Computed values

Na₄EuGe₂Te₆ (space group C2) by r²SCAN+rVV10 -> energy above hull (E_hull) 0.0 meV per atom, cohesive energy 3.22 eV atom⁻¹, density 4.72 g cm⁻³, energy of formation including the spin-orbit interaction -0.899 eV atom⁻¹
α-silicon nitride (space group P31c), Siᵢ center by HSE -> ZPL of the conduction-band-to-defect transition (initial charge state +2) 3.32 eV, d_FC (electron capture, initial charge state +2) 0.85 eV, average phonon energy for electron capture in charge state +2 73 meV, Huang–Rhys factor (lower bound) for electron capture in the +2 charge state 11.6, classical ΔE_b for nonradiative electron capture at charge +2 1.80 eV, free-to-bound emission peak (radiative electron capture, initial q = +2) 2.47 eV
CsAgPo (space group P4/nmm) by PET-MAD-S 1.6 (machine-learned potential) -> frequency of the lowest Γ-point optical mode (negative values denote imaginary frequencies) 19.41 1/cm
Zn₂MnF₆ (space group R3) by HSE -> size of the largest magnetic moment inside any manganese atomic sphere 4.23 μ_B
PuGeF₆ (space group R-3m) by r²SCAN+U -> germanium electric field gradient (V_zz) -0.117 ×10²¹ V/m², germanium electric field gradient (EFG) asymmetry parameter 0.00, unsigned quadrupole coupling constant (QCC) of Ge 0.553 MHz, highest Ge NQR frequency 0.092 MHz, fluorine electric field gradient (V_zz) 8.00 ×10²¹ V/m², fluorine electric field gradient (EFG) asymmetry parameter 0.04
V₂(PO₄)(P₂O₇) (space group P-1) by r²SCAN+U shifted to the HSE06 gap -> calculated energy difference ΔE (absorption onset minus band gap) 0.01 eV, E_onset (direct absorption, α = 10/μm) 1.42 eV, ideal PCE at 0.5 μm absorber thickness (direct transitions only) 28.7 %
Ni₃Sb₂ (space group Ibam) by r²SCAN -> resistivity × MFP, worst axis 18.8 ×10⁻¹⁶ Ω m²
AlV₂Se₄ (space group Fd-3m) by HSE -> calculated band gap 0.52 eV